Calculated properties

With r2SCAN with hybrid band edges, we obtain for the InP–amorphous Al0.7Si0.3O1.65 interface (remark: a learned potential made the glass; this method failed its lab check) an electron barrier of 3.497 eV and a hole barrier of 3.041 eV.

With r²SCAN, we obtain for Nb6AlTe in Pm-3 an absorption of a small sphere in water (400 to 700 nm) of 10 μm²/μm³ and an absorption of a small sphere in water (700 to 1350 nm) of 3.6 μm²/μm³.

Calculations on intermetallic Pt2PdIn in I-4m2, no. 119 with r²SCAN yield a states at the Fermi level per eV per atom of its element (Pt 5d) of 0.60, a states at the Fermi level per eV per atom of its element (Pd 4d) of 0.37, a states at the Fermi level per eV per atom of its element (In 5s) of 0.048 and a states at the Fermi level per eV per atom of its element (In 5p) of 0.23.

Calculations on intermetallic Sc4FeCu in P4/mmm, no. 123 with r²SCAN yield a bulk modulus of 68 GPa.